Hf4 Zn5 Zr1 (space group #123) | r2SCAN | bare conduction-electron plasma energy E_p: 2.42 eV | minimum Drude plasma frequency over polarization directions: 2.28 eV | lowest plasmon energy ħω_pl: 15.94 eV | solar absorptance α_s (opaque): 44 % | VLT (10 nm film): 17 % | width of the hyperbolic frequency range: 0.00 eV
In1 Rh2 Y1 (space group #123) | r2SCAN | bare conduction-electron plasma energy E_p: 2.72 eV | minimum Drude plasma frequency over polarization directions: 2.50 eV | lowest plasmon energy ħω_pl: 12.46 eV | threshold photon energy ħω_ib for interband absorption: 0.47 eV | solar absorptance α_s (opaque): 43 % | VLT (10 nm film): 21 %
Mo1 Nb2 W1 (space group #216) | r2SCAN | bare conduction-electron plasma energy E_p: 8.08 eV | lowest plasmon energy ħω_pl: 11.28 eV | quasi-static Q_LSPR (−ε_1/ε_2) at 633 nm: 0.12 | solar absorptance α_s (opaque): 32 % | VLT (10 nm film): 17 % | mean imaginary part of the interband dielectric function from 800 to 2500 nm: 30
B6 Ta2 Yb1 (space group #191) | r2SCAN | bare conduction-electron plasma energy E_p: 3.13 eV | minimum Drude plasma frequency over polarization directions: 2.53 eV | lowest plasmon energy ħω_pl: 21.80 eV | solar absorptance α_s (opaque): 41 % | VLT (10 nm film): 24 % | width of the hyperbolic frequency range: 0.00 eV
LaMgPt (space group P-62m) | r2SCAN | bare conduction-electron plasma energy E_p: 3.30 eV | minimum Drude plasma frequency over polarization directions: 2.88 eV | quasi-static Q_LSPR (−ε_1/ε_2) at 633 nm: 0.46 | solar absorptance α_s (opaque): 39 % | VLT (10 nm film): 34 % | mean imaginary part of the interband dielectric function from 800 to 2500 nm: 38
Pd1 Ta3 W2 (space group #123) | r2SCAN | bare conduction-electron plasma energy E_p: 4.50 eV | minimum Drude plasma frequency over polarization directions: 4.43 eV | lowest plasmon energy ħω_pl: 22.70 eV | quasi-static Q_LSPR (−ε_1/ε_2) at 633 nm: 0.11 | solar absorptance α_s (opaque): 38 % | VLT (10 nm film): 15 %
Ca1 Ga3 Pd2 (space group #191) | r2SCAN | bare conduction-electron plasma energy E_p: 4.38 eV | minimum Drude plasma frequency over polarization directions: 3.80 eV | lowest plasmon energy ħω_pl: 13.55 eV | quasi-static Q_LSPR (−ε_1/ε_2) at 633 nm: 0.84 | solar absorptance α_s (opaque): 31 % | VLT (10 nm film): 32 %
Y3Au4Ga2 (space group C2/m) | r2SCAN | bare conduction-electron plasma energy E_p: 4.25 eV | minimum Drude plasma frequency over polarization directions: 3.57 eV | lowest plasmon energy ħω_pl: 12.89 eV | quasi-static Q_LSPR (−ε_1/ε_2) at 633 nm: 0.46 | solar absorptance α_s (opaque): 40 % | VLT (10 nm film): 36 %
B4 Ni1 Ti1 (space group #191) | r2SCAN | bare conduction-electron plasma energy E_p: 2.34 eV | minimum Drude plasma frequency over polarization directions: 2.24 eV | lowest plasmon energy ħω_pl: 11.67 eV | solar absorptance α_s (opaque): 46 % | VLT (10 nm film): 29 % | width of the hyperbolic frequency range: 0.00 eV
Au1 Ir2 Sn4 (space group #166) | r2SCAN | bare conduction-electron plasma energy E_p: 5.59 eV | minimum Drude plasma frequency over polarization directions: 3.93 eV | lowest plasmon energy ħω_pl: 16.06 eV | solar absorptance α_s (opaque): 41 % | VLT (10 nm film): 28 % | width of the hyperbolic frequency range: 0.00 eV
Rb2 Se1 Te1 Tl1 (space group #11) | r²SCAN+rVV10 | bare conduction-electron plasma energy E_p: 2.55 eV | minimum Drude plasma frequency over polarization directions: 0.09 eV | lowest plasmon energy ħω_pl: 1.75 eV | threshold photon energy ħω_ib for interband absorption: 1.94 eV | spectral width of the transmission window above the plasmon: 0.18 eV | solar absorptance α_s (opaque): 71 %
Ba4 La1 O12 Zr3 (space group #229) | r2SCAN | bare conduction-electron plasma energy E_p: 2.08 eV | lowest plasmon energy ħω_pl: 1.11 eV | spectral width of the transmission window above the plasmon: 3.83 eV | solar absorptance α_s (opaque): 82 % | VLT (10 nm film): 97 % | mean imaginary part of the interband dielectric function from 800 to 2500 nm: 0.57
Ag1 In2 Mg1 (space group #166) | r2SCAN | bare conduction-electron plasma energy E_p: 7.27 eV | minimum Drude plasma frequency over polarization directions: 5.78 eV | lowest plasmon energy ħω_pl: 10.48 eV | quasi-static Q_LSPR (−ε_1/ε_2) at 633 nm: 1.2 | solar absorptance α_s (opaque): 18 % | VLT (10 nm film): 17 %
Au1 C1 Zr2 (space group #63) | r2SCAN | bare conduction-electron plasma energy E_p: 3.34 eV | minimum Drude plasma frequency over polarization directions: 2.90 eV | lowest plasmon energy ħω_pl: 15.23 eV | solar absorptance α_s (opaque): 48 % | VLT (10 nm film): 29 % | width of the hyperbolic frequency range: 0.00 eV
Y3Mg3IrCuGa (space group P-6) | r2SCAN | bare conduction-electron plasma energy E_p: 3.45 eV | minimum Drude plasma frequency over polarization directions: 2.76 eV | lowest plasmon energy ħω_pl: 13.51 eV | quasi-static Q_LSPR (−ε_1/ε_2) at 633 nm: 0.17 | solar absorptance α_s (opaque): 37 % | VLT (10 nm film): 23 %
Ge2 Mg1 Sm2 (space group #127) | r2SCAN | bare conduction-electron plasma energy E_p: 2.56 eV | minimum Drude plasma frequency over polarization directions: 2.25 eV | lowest plasmon energy ħω_pl: 14.35 eV | solar absorptance α_s (opaque): 54 % | VLT (10 nm film): 24 % | width of the hyperbolic frequency range: 0.00 eV
Mg2 Pd3 Sc2 (space group #166) | r2SCAN | bare conduction-electron plasma energy E_p: 4.29 eV | minimum Drude plasma frequency over polarization directions: 3.92 eV | lowest plasmon energy ħω_pl: 10.97 eV | quasi-static Q_LSPR (−ε_1/ε_2) at 633 nm: 0.71 | solar absorptance α_s (opaque): 39 % | VLT (10 nm film): 41 %
Ga1 Pd8 Sn2 (space group #71) | r2SCAN | bare conduction-electron plasma energy E_p: 4.92 eV | minimum Drude plasma frequency over polarization directions: 4.67 eV | quasi-static Q_LSPR (−ε_1/ε_2) at 633 nm: 0.42 | solar absorptance α_s (opaque): 35 % | VLT (10 nm film): 26 % | width of the hyperbolic frequency range: 0.00 eV
Bi4 Pt1 (space group #15) | r²SCAN+rVV10 | bare conduction-electron plasma energy E_p: 3.27 eV | minimum Drude plasma frequency over polarization directions: 2.92 eV | lowest plasmon energy ħω_pl: 13.94 eV | quasi-static Q_LSPR (−ε_1/ε_2) at 633 nm: 0.04 | solar absorptance α_s (opaque): 39 % | VLT (10 nm film): 18 %
Ag1 Mg1 (space group #62) | r2SCAN | bare conduction-electron plasma energy E_p: 7.22 eV | minimum Drude plasma frequency over polarization directions: 6.32 eV | lowest plasmon energy ħω_pl: 8.34 eV | quasi-static Q_LSPR (−ε_1/ε_2) at 633 nm: 2.1 | solar absorptance α_s (opaque): 19 % | VLT (10 nm film): 34 %
Al1 Au1 Ta1 (space group #107) | r2SCAN | bare conduction-electron plasma energy E_p: 4.30 eV | minimum Drude plasma frequency over polarization directions: 3.17 eV | lowest plasmon energy ħω_pl: 17.36 eV | solar absorptance α_s (opaque): 44 % | VLT (10 nm film): 20 % | width of the hyperbolic frequency range: 0.00 eV
Ir1 Ni2 Se6 (space group #12) | r²SCAN+rVV10 | bare conduction-electron plasma energy E_p: 3.05 eV | minimum Drude plasma frequency over polarization directions: 2.43 eV | lowest plasmon energy ħω_pl: 21.69 eV | quasi-static Q_LSPR (−ε_1/ε_2) at 633 nm: 0.32 | solar absorptance α_s (opaque): 42 % | VLT (10 nm film): 28 %
Y4CI5 (space group C2/m) | r²SCAN+rVV10 | bare conduction-electron plasma energy E_p: 1.66 eV | minimum Drude plasma frequency over polarization directions: 0.44 eV | lowest plasmon energy ħω_pl: 0.85 eV | spectral width of the transmission window above the plasmon: 0.00 eV | solar absorptance α_s (opaque): 73 % | VLT (10 nm film): 66 %
Pd2SbTe2 (space group C2/m) | r2SCAN | bare conduction-electron plasma energy E_p: 5.71 eV | minimum Drude plasma frequency over polarization directions: 4.05 eV | lowest plasmon energy ħω_pl: 16.71 eV | quasi-static Q_LSPR (−ε_1/ε_2) at 633 nm: 0.63 | solar absorptance α_s (opaque): 31 % | VLT (10 nm film): 23 %